{"compound": "hexagonal Na2NbVS4", "space_group": "P-6m2", "system": "neutral S vacancy defect (3-fold site), 32 atoms/cell", "method": "PBEsol+DMFT", "remark": "doubtful: a label or description may not fit the structure that was computed", "largest screened d-shell local moment in the paramagnetic phase [μB]": 1.952, "largest instantaneous d-electron local moment [μB]": 2.504}
{"compound": "tetragonal NbMo2O6", "space_group": "P4_2/mnm", "system": "ε_biax = -3% in the (100) plane", "method": "PBEsol+DMFT", "largest screened d-shell local moment in the paramagnetic phase [μB]": 0.286, "largest instantaneous d-electron local moment [μB]": 1.665, "quasi-particle mass in units of the bare band mass": 1.388}
{"compound": "hexagonal ScPdGa", "space_group": "P6_3/mmc", "method": "PBEsol+DMFT", "largest screened d-shell local moment in the paramagnetic phase [μB]": 0.014, "largest instantaneous d-electron local moment [μB]": 0.785, "quasi-particle mass in units of the bare band mass": 1.007}
{"compound": "CaVPt2Sn", "space_group": "I-4m2", "method": "PBEsol+DMFT", "largest screened d-shell local moment in the paramagnetic phase [μB]": 1.449, "largest instantaneous d-electron local moment [μB]": 2.424, "quasi-particle mass in units of the bare band mass": 1.929}